{"compound": "kingstonite (Rh3S4)", "method": "r2SCAN", "average atomic basin volume of rhodium from Bader analysis [Å3]": 14.7, "average atomic basin volume of sulfur from Bader analysis [Å3]": 16.9}
{"compound": "MgZr2Cu2", "space_group": "P4/mbm", "method": "r2SCAN", "average atomic basin volume of magnesium from Bader analysis [Å3]": 7.5, "average atomic basin volume of zirconium from Bader analysis [Å3]": 17.7, "average atomic basin volume of copper from Bader analysis [Å3]": 23.6}
{"compound": "CrFeNi3", "space_group": "C2/m", "method": "r2SCAN", "average atomic basin volume of chromium from Bader analysis [Å3]": 10.6, "average atomic basin volume of iron from Bader analysis [Å3]": 10.5, "average atomic basin volume of nickel from Bader analysis [Å3]": 11.8}
{"compound": "YSc2Pd4In", "space_group": "R-3m", "method": "r2SCAN", "average atomic basin volume of yttrium from Bader analysis [Å3]": 14.2, "average atomic basin volume of scandium from Bader analysis [Å3]": 11.1, "average atomic basin volume of palladium from Bader analysis [Å3]": 23.4, "average atomic basin volume of indium from Bader analysis [Å3]": 18.6}
{"compound": "CsTl2MnBr6", "space_group": "P21/c", "method": "r2SCAN+U+rVV10", "average atomic basin volume of cesium from Bader analysis [Å3]": 40.4, "average atomic basin volume of thallium from Bader analysis [Å3]": 33.2, "average atomic basin volume of manganese from Bader analysis [Å3]": 10.9, "average atomic basin volume of bromine from Bader analysis [Å3]": 36.6}
{"compound": "NASICON-type NaSn2(PO4)3", "space_group": "R-3", "method": "r2SCAN", "average atomic basin volume of sodium from Bader analysis [Å3]": 9.9, "average atomic basin volume of tin from Bader analysis [Å3]": 9.4, "average atomic basin volume of phosphorus from Bader analysis [Å3]": 2.7, "average atomic basin volume of oxygen from Bader analysis [Å3]": 16.6}
{"compound": "Y5Ga6", "space_group": "Cmmm", "method": "r2SCAN", "average atomic basin volume of yttrium from Bader analysis [Å3]": 17.9, "average atomic basin volume of gallium from Bader analysis [Å3]": 27.5}
{"compound": "TaVGaC", "space_group": "P-6m2", "method": "r2SCAN", "average atomic basin volume of tantalum from Bader analysis [Å3]": 13.5, "average atomic basin volume of vanadium from Bader analysis [Å3]": 9.6, "average atomic basin volume of gallium from Bader analysis [Å3]": 18.3, "average atomic basin volume of carbon from Bader analysis [Å3]": 10.9}
{"compound": "RbLu2CuSeS3", "space_group": "Cmcm", "method": "r2SCAN", "average atomic basin volume of rubidium from Bader analysis [Å3]": 24.4, "average atomic basin volume of lutetium from Bader analysis [Å3]": 14.3, "average atomic basin volume of copper from Bader analysis [Å3]": 13.4, "average atomic basin volume of selenium from Bader analysis [Å3]": 30.2, "average atomic basin volume of sulfur from Bader analysis [Å3]": 29.4}
{"compound": "BaCdPH", "space_group": "R-3m", "method": "r2SCAN", "average atomic basin volume of barium from Bader analysis [Å3]": 27.1, "average atomic basin volume of cadmium from Bader analysis [Å3]": 23.3, "average atomic basin volume of phosphorus from Bader analysis [Å3]": 31.7, "average atomic basin volume of hydrogen from Bader analysis [Å3]": 11.2}
{"compound": "perovskite-type GdRh3B", "method": "r2SCAN", "average atomic basin volume of gadolinium from Bader analysis [Å3]": 15.1, "average atomic basin volume of rhodium from Bader analysis [Å3]": 17.3, "average atomic basin volume of boron from Bader analysis [Å3]": 6.7}
{"compound": "La3Al2Ge3", "space_group": "Cmcm", "method": "r2SCAN", "average atomic basin volume of lanthanum from Bader analysis [Å3]": 24.6, "average atomic basin volume of aluminum from Bader analysis [Å3]": 13.6, "average atomic basin volume of germanium from Bader analysis [Å3]": 30.4}
{"compound": "Fe(HF2)F2", "space_group": "C2/c", "method": "r2SCAN+U+rVV10", "average atomic basin volume of iron from Bader analysis [Å3]": 7.3, "average atomic basin volume of hydrogen from Bader analysis [Å3]": 0.8, "average atomic basin volume of fluorine from Bader analysis [Å3]": 13.8}
{"compound": "La4Ir2Te", "space_group": "R-3m", "method": "r2SCAN+rVV10", "average atomic basin volume of lanthanum from Bader analysis [Å3]": 27.4, "average atomic basin volume of iridium from Bader analysis [Å3]": 34.3, "average atomic basin volume of tellurium from Bader analysis [Å3]": 41.2}
{"compound": "YMo2SiC", "space_group": "Cmcm", "method": "r2SCAN", "average atomic basin volume of yttrium from Bader analysis [Å3]": 14.5, "average atomic basin volume of molybdenum from Bader analysis [Å3]": 16.6, "average atomic basin volume of silicon from Bader analysis [Å3]": 17.9, "average atomic basin volume of carbon from Bader analysis [Å3]": 14.9}
{"compound": "Hf2Ni3Cu2", "space_group": "C2/m", "method": "r2SCAN", "average atomic basin volume of hafnium from Bader analysis [Å3]": 13.7, "average atomic basin volume of nickel from Bader analysis [Å3]": 13.7, "average atomic basin volume of copper from Bader analysis [Å3]": 14.1}
{"compound": "La2Co3PtAs4", "space_group": "P-4m2", "method": "r2SCAN", "average atomic basin volume of lanthanum from Bader analysis [Å3]": 20.0, "average atomic basin volume of cobalt from Bader analysis [Å3]": 12.9, "average atomic basin volume of platinum from Bader analysis [Å3]": 21.0, "average atomic basin volume of arsenic from Bader analysis [Å3]": 18.6}
{"compound": "TiIrCuZn", "space_group": "I-4m2", "method": "r2SCAN", "average atomic basin volume of titanium from Bader analysis [Å3]": 9.3, "average atomic basin volume of iridium from Bader analysis [Å3]": 21.0, "average atomic basin volume of copper from Bader analysis [Å3]": 12.5, "average atomic basin volume of zinc from Bader analysis [Å3]": 11.8}
{"compound": "Mn2MoSe4", "space_group": "P1", "method": "r2SCAN", "average atomic basin volume of manganese from Bader analysis [Å3]": 11.1, "average atomic basin volume of molybdenum from Bader analysis [Å3]": 14.9, "average atomic basin volume of selenium from Bader analysis [Å3]": 29.3}
{"compound": "Li4GeRuO6", "space_group": "C2", "method": "r2SCAN", "average atomic basin volume of lithium from Bader analysis [Å3]": 2.9, "average atomic basin volume of germanium from Bader analysis [Å3]": 6.1, "average atomic basin volume of ruthenium from Bader analysis [Å3]": 10.6, "average atomic basin volume of oxygen from Bader analysis [Å3]": 12.9}
{"compound": "ZrSnS4", "space_group": "Pmn21", "method": "r2SCAN+rVV10", "average atomic basin volume of zirconium from Bader analysis [Å3]": 12.3, "average atomic basin volume of tin from Bader analysis [Å3]": 14.4, "average atomic basin volume of sulfur from Bader analysis [Å3]": 28.2}
{"compound": "SrNi2V2O8", "space_group": "R-3", "method": "r2SCAN+U", "average atomic basin volume of strontium from Bader analysis [Å3]": 17.6, "average atomic basin volume of nickel from Bader analysis [Å3]": 8.4, "average atomic basin volume of vanadium from Bader analysis [Å3]": 7.3, "average atomic basin volume of oxygen from Bader analysis [Å3]": 13.2}
{"compound": "BaHf4Se8", "space_group": "R-3m", "method": "r2SCAN+rVV10", "average atomic basin volume of barium from Bader analysis [Å3]": 29.7, "average atomic basin volume of hafnium from Bader analysis [Å3]": 13.5, "average atomic basin volume of selenium from Bader analysis [Å3]": 34.4}
{"compound": "Sr7Ca2", "space_group": "P-62m", "method": "r2SCAN", "average atomic basin volume of strontium from Bader analysis [Å3]": 48.4, "average atomic basin volume of calcium from Bader analysis [Å3]": 71.2}